When PdGaF₆ (P1̄, #2) is calculated with r2SCAN and HSE06, the wavenumber ν̃ of the most intense IR line is 534 1/cm, the IR intensity of the most intense mode is 644 km/mol, the total infrared absorption intensity is 2443 km/mol and the highest polar longitudinal optical phonon frequency is 652 1/cm. We ran r2SCAN+rVV10 and r2SCAN on Al₂Te₅ (I4/m, #87) and found that its wavenumber ν̃ of the most intense IR line is 294 1/cm, its IR intensity of the most intense mode is 1231 km/mol, its total infrared absorption intensity is 2871 km/mol and its highest polar longitudinal optical phonon frequency is 335 1/cm. When BaBr₂F₈ (I4̄, #82) is calculated with DFT-r2SCAN, the wavenumber ν̃ of the most intense IR line is 454 1/cm, the IR intensity of the most intense mode is 1360 km/mol, the total infrared absorption intensity is 3571 km/mol and the highest polar longitudinal optical phonon frequency is 576 1/cm. We ran r2SCAN+U and HSE06 on CaFeO₂Cl (C2/m, #12) and found that its wavenumber ν̃ of the most intense IR line is 393 1/cm, its IR intensity of the most intense mode is 903 km/mol, its total infrared absorption intensity is 3018 km/mol and its highest polar longitudinal optical phonon frequency is 671 1/cm. When Sr₂BiInS₅ (Cmc2₁, #36) is calculated with r2SCAN+rVV10 and r2SCAN, the wavenumber ν̃ of the most intense IR line is 103 1/cm, the IR intensity of the most intense mode is 669 km/mol, the total infrared absorption intensity is 4137 km/mol and the highest polar longitudinal optical phonon frequency is 365 1/cm. We ran DFT-r2SCAN on Ca3AlN3 (P21/c) and found that its wavenumber ν̃ of the most intense IR line is 614 1/cm, its IR intensity of the most intense mode is 845 km/mol, its total infrared absorption intensity is 7046 km/mol and its highest polar longitudinal optical phonon frequency is 742 1/cm. When BeSiSb2 (I-42d) is calculated with r2SCAN+rVV10 and r2SCAN, the wavenumber ν̃ of the most intense IR line is 500 1/cm, the IR intensity of the most intense mode is 50.8 km/mol, the total infrared absorption intensity is 190 km/mol and the highest polar longitudinal optical phonon frequency is 503 1/cm. When Cu₂B₂Se₃S (C2, #5) is calculated with DFT-r2SCAN, the wavenumber ν̃ of the most intense IR line is 492 1/cm, the IR intensity of the most intense mode is 613 km/mol, the total infrared absorption intensity is 2002 km/mol and the highest polar longitudinal optical phonon frequency is 630 1/cm. We ran r2SCAN+rVV10 and r2SCAN on RbCu2Br3 (Cmcm) and found that its wavenumber ν̃ of the most intense IR line is 142 1/cm, its IR intensity of the most intense mode is 40.9 km/mol, its total infrared absorption intensity is 267 km/mol and its highest polar longitudinal optical phonon frequency is 222 1/cm. When Ca5AgO6 (C2/m) is calculated with r2SCAN and HSE06, the wavenumber ν̃ of the most intense IR line is 326 1/cm, the IR intensity of the most intense mode is 1820 km/mol, the total infrared absorption intensity is 8340 km/mol and the highest polar longitudinal optical phonon frequency is 538 1/cm. When AgNiInF₆ (P3̄1c, #163) is calculated with r2SCAN+U and HSE06, the wavenumber ν̃ of the most intense IR line is 369 1/cm, the IR intensity of the most intense mode is 803 km/mol, the total infrared absorption intensity is 1681 km/mol and the highest polar longitudinal optical phonon frequency is 501 1/cm. We ran DFT-r2SCAN on Y2AgBiO6 (R3) and found that its wavenumber ν̃ of the most intense IR line is 307 1/cm, its IR intensity of the most intense mode is 1590 km/mol, its total infrared absorption intensity is 7341 km/mol and its highest polar longitudinal optical phonon frequency is 595 1/cm.